{"formula": "HfBe5", "sg": "P6/mmm", "xc": "HSE06 with spin–orbit coupling", "relaxation-time-normalized electrical conductivity of the undoped crystal parallel to the a axis at 300 K [×10¹⁸ per Ω m s]": 330, "relaxation-time-normalized electrical conductivity of the undoped crystal parallel to the a axis at 600 K [×10¹⁸ per Ω m s]": 330, "relaxation-time-normalized electrical conductivity of the undoped crystal parallel to the a axis at 900 K [×10¹⁸ per Ω m s]": 330, "undoped electrical conductivity over relaxation time along the c axis at 300 K [×10¹⁸ per Ω m s]": 310, "undoped electrical conductivity over relaxation time along the c axis at 600 K [×10¹⁸ per Ω m s]": 320, "undoped electrical conductivity over relaxation time along the c axis at 900 K [×10¹⁸ per Ω m s]": 320}
{"formula": "Sr2Sn", "sg": "Pnma", "xc": "HSE06 with spin–orbit coupling", "relaxation-time-normalized electrical conductivity of the undoped crystal parallel to the a axis at 300 K [×10¹⁸ per Ω m s]": 2.8e-05, "relaxation-time-normalized electrical conductivity of the undoped crystal parallel to the a axis at 600 K [×10¹⁸ per Ω m s]": 0.019, "relaxation-time-normalized electrical conductivity of the undoped crystal parallel to the a axis at 900 K [×10¹⁸ per Ω m s]": 0.21, "undoped electrical conductivity over relaxation time along the b axis at 300 K [×10¹⁸ per Ω m s]": 3.2e-05, "undoped electrical conductivity over relaxation time along the b axis at 600 K [×10¹⁸ per Ω m s]": 0.023, "undoped electrical conductivity over relaxation time along the b axis at 900 K [×10¹⁸ per Ω m s]": 0.26}
{"formula": "ZnInAlTe3Se", "sg": "P1", "xc": "r2SCAN with spin–orbit coupling", "σ/τ (undoped, 900 K) [×10¹⁸ per Ω m s]": 0.00070}
{"formula": "ThCu2Si2", "sg": "I4/mmm", "xc": "r2SCAN with spin–orbit coupling", "remark": "The undoped crystal's own electrons and holes change the coefficient by 10 μV/K or more up to 10²¹ per cm³ at 300 K, up to 10²¹ at 600 K and up to 10²¹ at 900 K, and the second set's often at heavier doping and lower temperature too. Those values, of which some even have their sign reversed, hang on the overlap, and on giving electrons and holes the same relaxation time. r2SCAN can close a real gap", "σ/τ (undoped, 300 K) [×10¹⁸ per Ω m s]": 260, "σ/τ (undoped, 600 K) [×10¹⁸ per Ω m s]": 270, "σ/τ (undoped, 900 K) [×10¹⁸ per Ω m s]": 270}
{"formula": "Sn5TeS4", "sg": "C2/m", "xc": "HSE06 with spin–orbit coupling", "undoped electrical conductivity over relaxation time along the best-conducting direction at 600 K [×10¹⁸ per Ω m s]": 4.4, "undoped electrical conductivity over relaxation time along the best-conducting direction at 900 K [×10¹⁸ per Ω m s]": 8.4, "relaxation-time-normalized conductivity at 600 K (undoped, second-highest principal value) [×10¹⁸ per Ω m s]": 3.7, "relaxation-time-normalized conductivity at 900 K (undoped, second-highest principal value) [×10¹⁸ per Ω m s]": 7.3}
{"formula": "SrIr2B2", "sg": "Fddd", "xc": "HSE06 with spin–orbit coupling", "undoped electrical conductivity over relaxation time along the c axis at 300 K [×10¹⁸ per Ω m s]": 51, "undoped electrical conductivity over relaxation time along the c axis at 600 K [×10¹⁸ per Ω m s]": 54, "undoped electrical conductivity over relaxation time along the c axis at 900 K [×10¹⁸ per Ω m s]": 60}
{"formula": "Sc4Se5S", "sg": "C2/m", "xc": "r2SCAN with spin–orbit coupling", "remark": "The undoped crystal's own electrons and holes change the coefficient by 10 μV/K or more up to 10²⁰ per cm³ at 300 K, up to 10²⁰ at 600 K and up to 10²¹ at 900 K, and the second set's often at heavier doping and lower temperature too. Those values, of which some even have their sign reversed, hang on the overlap, and on giving electrons and holes the same relaxation time. r2SCAN can close a real gap. HSE06 gives these bands a gap of 0.40 eV", "undoped electrical conductivity over relaxation time along the best-conducting direction at 300 K [×10¹⁸ per Ω m s]": 5.4, "undoped electrical conductivity over relaxation time along the best-conducting direction at 600 K [×10¹⁸ per Ω m s]": 9.6, "undoped electrical conductivity over relaxation time along the best-conducting direction at 900 K [×10¹⁸ per Ω m s]": 15, "relaxation-time-normalized conductivity at 300 K (undoped, second-highest principal value) [×10¹⁸ per Ω m s]": 5.2, "relaxation-time-normalized conductivity at 600 K (undoped, second-highest principal value) [×10¹⁸ per Ω m s]": 9.1, "relaxation-time-normalized conductivity at 900 K (undoped, second-highest principal value) [×10¹⁸ per Ω m s]": 13}
{"formula": "BaSrAuN", "sg": "Cmcm", "xc": "r2SCAN with spin–orbit coupling", "remark": "The undoped crystal's own electrons and holes change the coefficient by 10 μV/K or more up to 10¹⁹ per cm³ at 300 K, up to 10²⁰ at 600 K and up to 10²¹ at 900 K, and the second set's often at heavier doping and lower temperature too. Those values, of which some even have their sign reversed, hang on the gap, and on giving electrons and holes the same relaxation time. r2SCAN usually makes a gap too narrow", "relaxation-time-normalized electrical conductivity of the undoped crystal parallel to the a axis at 300 K [×10¹⁸ per Ω m s]": 0.15, "relaxation-time-normalized electrical conductivity of the undoped crystal parallel to the a axis at 600 K [×10¹⁸ per Ω m s]": 2.1, "relaxation-time-normalized electrical conductivity of the undoped crystal parallel to the a axis at 900 K [×10¹⁸ per Ω m s]": 6.7, "undoped electrical conductivity over relaxation time along the b axis at 300 K [×10¹⁸ per Ω m s]": 0.068, "undoped electrical conductivity over relaxation time along the b axis at 600 K [×10¹⁸ per Ω m s]": 0.60, "undoped electrical conductivity over relaxation time along the b axis at 900 K [×10¹⁸ per Ω m s]": 1.2}
{"formula": "ScPSe4", "sg": "P-1", "xc": "HSE06 with spin–orbit coupling", "σ/τ (undoped, 900 K) [×10¹⁸ per Ω m s]": 0.00024}
{"formula": "niobium dioxide", "sg": "C2/m", "xc": "r2SCAN with spin–orbit coupling", "remark": "The undoped crystal's own electrons and holes change the coefficient by 10 μV/K or more up to 10²¹ per cm³ at 300 K, up to 10²¹ at 600 K and up to 10²¹ at 900 K, and the second set's often at heavier doping and lower temperature too. Those values, of which some even have their sign reversed, hang on the overlap, and on giving electrons and holes the same relaxation time. r2SCAN can close a real gap. HSE06 gives these bands a gap of 0.33 eV", "undoped electrical conductivity normalised by relaxation time τ (third principal axis, 300 K) [×10¹⁸ per Ω m s]": 2.1, "undoped electrical conductivity normalised by relaxation time τ (third principal axis, 600 K) [×10¹⁸ per Ω m s]": 3.9, "undoped electrical conductivity normalised by relaxation time τ (third principal axis, 900 K) [×10¹⁸ per Ω m s]": 5.4}
{"formula": "CaCdPb", "sg": "P-62m", "xc": "HSE06 with spin–orbit coupling", "σ/τ (undoped, 300 K) [×10¹⁸ per Ω m s]": 110, "σ/τ (undoped, 600 K) [×10¹⁸ per Ω m s]": 100, "σ/τ (undoped, 900 K) [×10¹⁸ per Ω m s]": 100}
{"formula": "InSiSe3", "sg": "P-31m", "xc": "r2SCAN with spin–orbit coupling", "relaxation-time-normalized electrical conductivity of the undoped crystal parallel to the a axis at 900 K [×10¹⁸ per Ω m s]": 0.0039, "undoped electrical conductivity over relaxation time along the c axis at 900 K [×10¹⁸ per Ω m s]": 0.0036}
{"formula": "CaCuScTe2Se", "sg": "Cmcm", "xc": "r2SCAN with spin–orbit coupling", "remark": "The undoped crystal's own electrons and holes change the coefficient by 10 μV/K or more up to 10¹⁸ per cm³ at 600 K and up to 10¹⁹ at 900 K, and the second set's often at heavier doping and lower temperature too. Those values hang on the gap, and on giving electrons and holes the same relaxation time. r2SCAN usually makes a gap too narrow. HSE06 gives these bands a gap of 0.84 eV", "undoped electrical conductivity over relaxation time along the c axis at 300 K [×10¹⁸ per Ω m s]": 0.00019, "undoped electrical conductivity over relaxation time along the c axis at 600 K [×10¹⁸ per Ω m s]": 0.030, "undoped electrical conductivity over relaxation time along the c axis at 900 K [×10¹⁸ per Ω m s]": 0.20}
{"formula": "Hg4BeSe5", "sg": "I-4", "xc": "HSE06 with spin–orbit coupling", "σ/τ (undoped, 300 K) [×10¹⁸ per Ω m s]": 6.6e-05, "σ/τ (undoped, 600 K) [×10¹⁸ per Ω m s]": 0.026, "σ/τ (undoped, 900 K) [×10¹⁸ per Ω m s]": 0.23}
{"formula": "Sr2Bi", "sg": "I4/mmm", "xc": "r2SCAN with spin–orbit coupling", "remark": "The undoped crystal's own electrons and holes change the coefficient by 10 μV/K or more up to 10²⁰ per cm³ at 300 K, up to 10²¹ at 600 K and up to 10²¹ at 900 K, and the second set's often at heavier doping and lower temperature too. Those values, of which some even have their sign reversed, hang on the overlap, and on giving electrons and holes the same relaxation time. r2SCAN can close a real gap. HSE06 gives these bands no gap", "relaxation-time-normalized electrical conductivity of the undoped crystal parallel to the a axis at 300 K [×10¹⁸ per Ω m s]": 23, "relaxation-time-normalized electrical conductivity of the undoped crystal parallel to the a axis at 600 K [×10¹⁸ per Ω m s]": 30, "relaxation-time-normalized electrical conductivity of the undoped crystal parallel to the a axis at 900 K [×10¹⁸ per Ω m s]": 35, "undoped electrical conductivity over relaxation time along the c axis at 300 K [×10¹⁸ per Ω m s]": 3.2, "undoped electrical conductivity over relaxation time along the c axis at 600 K [×10¹⁸ per Ω m s]": 3.2, "undoped electrical conductivity over relaxation time along the c axis at 900 K [×10¹⁸ per Ω m s]": 3.4}
{"formula": "Cu2HgGeSe2S2", "sg": "C2", "xc": "r2SCAN with spin–orbit coupling", "remark": "The undoped crystal's own electrons and holes change the coefficient by 10 μV/K or more up to 10¹⁹ per cm³ at 300 K, up to 10²⁰ at 600 K and up to 10²⁰ at 900 K, and the second set's often at heavier doping and lower temperature too. Those values, of which some even have their sign reversed, hang on the gap, and on giving electrons and holes the same relaxation time. r2SCAN usually makes a gap too narrow. HSE06 gives these bands a gap of 0.74 eV", "undoped electrical conductivity normalised by relaxation time τ (third principal axis, 300 K) [×10¹⁸ per Ω m s]": 0.21, "undoped electrical conductivity normalised by relaxation time τ (third principal axis, 600 K) [×10¹⁸ per Ω m s]": 0.97, "undoped electrical conductivity normalised by relaxation time τ (third principal axis, 900 K) [×10¹⁸ per Ω m s]": 2.3}
{"formula": "SrMg5Bi4", "sg": "P-3m1", "xc": "HSE06 with spin–orbit coupling", "relaxation-time-normalized electrical conductivity of the undoped crystal parallel to the a axis at 300 K [×10¹⁸ per Ω m s]": 1.2, "relaxation-time-normalized electrical conductivity of the undoped crystal parallel to the a axis at 600 K [×10¹⁸ per Ω m s]": 4.4, "relaxation-time-normalized electrical conductivity of the undoped crystal parallel to the a axis at 900 K [×10¹⁸ per Ω m s]": 8.9, "undoped electrical conductivity over relaxation time along the c axis at 300 K [×10¹⁸ per Ω m s]": 1.9, "undoped electrical conductivity over relaxation time along the c axis at 600 K [×10¹⁸ per Ω m s]": 4.1, "undoped electrical conductivity over relaxation time along the c axis at 900 K [×10¹⁸ per Ω m s]": 6.3}
{"formula": "K2Au2P2Se6", "sg": "C2/m", "xc": "r2SCAN with spin–orbit coupling", "remark": "The undoped crystal's own electrons and holes change the coefficient by 10 μV/K or more up to 10¹⁸ per cm³ at 900 K, and the second set's often at heavier doping and lower temperature too. Those values hang on the gap, and on giving electrons and holes the same relaxation time. r2SCAN usually makes a gap too narrow. HSE06 gives these bands a gap of 1.74 eV", "σ/τ (undoped, 600 K) [×10¹⁸ per Ω m s]": 5.2e-05, "σ/τ (undoped, 900 K) [×10¹⁸ per Ω m s]": 0.0052}
{"formula": "La3RuI3", "sg": "P21/m", "xc": "r2SCAN with spin–orbit coupling", "remark": "The undoped crystal's own electrons and holes change the coefficient by 10 μV/K or more up to 10²⁰ per cm³ at 300 K, up to 10²⁰ at 600 K and up to 10²¹ at 900 K, and the second set's often at heavier doping and lower temperature too. Those values hang on the overlap, and on giving electrons and holes the same relaxation time. r2SCAN can close a real gap. HSE06 gives these bands a gap of 0.14 eV", "undoped electrical conductivity over relaxation time along the best-conducting direction at 300 K [×10¹⁸ per Ω m s]": 31, "undoped electrical conductivity over relaxation time along the best-conducting direction at 600 K [×10¹⁸ per Ω m s]": 59, "undoped electrical conductivity over relaxation time along the best-conducting direction at 900 K [×10¹⁸ per Ω m s]": 79, "relaxation-time-normalized conductivity at 300 K (undoped, second-highest principal value) [×10¹⁸ per Ω m s]": 1.5, "relaxation-time-normalized conductivity at 600 K (undoped, second-highest principal value) [×10¹⁸ per Ω m s]": 2.8, "relaxation-time-normalized conductivity at 900 K (undoped, second-highest principal value) [×10¹⁸ per Ω m s]": 4.0}
{"formula": "La6CrO12", "sg": "R-3", "xc": "r2SCAN with spin–orbit coupling", "remark": "The undoped crystal's own electrons and holes change the coefficient by 10 μV/K or more up to 10¹⁹ per cm³ at 900 K, and the second set's often at heavier doping and lower temperature too. Those values hang on the gap, and on giving electrons and holes the same relaxation time. r2SCAN usually makes a gap too narrow. HSE06 gives these bands a gap of 2.03 eV; The holes are so heavy that they may hop rather than move in bands, which the calculation assumes", "σ/τ (undoped, 600 K) [×10¹⁸ per Ω m s]": 0.00020, "σ/τ (undoped, 900 K) [×10¹⁸ per Ω m s]": 0.0090}
{"formula": "rhombohedral bismuth iodide", "sg": "R-3", "xc": "r2SCAN with spin–orbit coupling", "σ/τ (undoped, 900 K) [×10¹⁸ per Ω m s]": 0.0011}
{"formula": "NbRhSi", "sg": "Pnma", "xc": "HSE06 with spin–orbit coupling", "undoped electrical conductivity over relaxation time along the c axis at 300 K [×10¹⁸ per Ω m s]": 54, "undoped electrical conductivity over relaxation time along the c axis at 600 K [×10¹⁸ per Ω m s]": 54, "undoped electrical conductivity over relaxation time along the c axis at 900 K [×10¹⁸ per Ω m s]": 55}
{"formula": "Ag6SeSF2", "sg": "P1", "xc": "HSE06 with spin–orbit coupling", "σ/τ (undoped, 900 K) [×10¹⁸ per Ω m s]": 0.0026}
{"formula": "LaPdSb", "sg": "P63/mmc", "xc": "r2SCAN with spin–orbit coupling", "remark": "The undoped crystal's own electrons and holes change the coefficient by 10 μV/K or more up to 10²⁰ per cm³ at 300 K, up to 10²⁰ at 600 K and up to 10²⁰ at 900 K, and the second set's often at heavier doping and lower temperature too. Those values, of which some even have their sign reversed, hang on the overlap, and on giving electrons and holes the same relaxation time", "σ/τ (undoped, 300 K) [×10¹⁸ per Ω m s]": 24, "σ/τ (undoped, 600 K) [×10¹⁸ per Ω m s]": 33, "σ/τ (undoped, 900 K) [×10¹⁸ per Ω m s]": 42}